First-principles data

[r2SCAN with HSE06 band edges] TiZn2O4 (space group P4322), N on the O site, site 8d at 0.02 0.26 0.25: 0–0 transition energy for electron capture starting from charge state 0 = 2.57 eV, Franck–Condon relaxation energy on electron trapping by the 0 charge state = 0.94 eV, ⟨ħω⟩ (e⁻ capture, initial q = 0) = 61 meV, Huang–Rhys factor (lower bound) for electron capture in the 0 charge state = 15.5, classical ΔE_b for nonradiative electron capture at charge 0 = 0.71 eV, peak emission energy E_em for electron capture at charge 0 (if radiative) = 1.63 eV